r2SCAN run on tetragonal Pd₂LuSi₂ (I4/mmm, No. 139) finished: EFG tensor eigenvalue Vzz for Lu = 0.23 ×10²¹ V/m², quadrupole asymmetry parameter for lutetium = 0.00, absolute value of the nuclear quadrupole coupling constant of lutetium = 19.2 MHz, highest zero-field quadrupole resonance frequency of the Lu nuclei = 4.11 MHz, EFG tensor eigenvalue Vzz for Pd = 1.24 ×10²¹ V/m², quadrupole asymmetry parameter for palladium = 0.00
PBEsol run on Ta4Al (Fmmm) finished: volume = 17.2 Å³/atom
r2SCAN+U run on SrCoP2O7 (P21/c) finished: O vacancy formation energy E_vac at the surface = 4.27 eV
r2SCAN+SOC run on tetragonal TaCrScO₆ (P4₂nm, No. 102) finished: Cr orbital magnetic moment (spin quantization axis along c) = -0.035 Bohr magnetons, Ta orbital magnetic moment (spin quantization axis along c) = -0.003 Bohr magnetons, orbital moment per Cr atom (M ∥ a) = -0.039 Bohr magnetons, orbital moment per Ta atom (M ∥ a) = -0.004 Bohr magnetons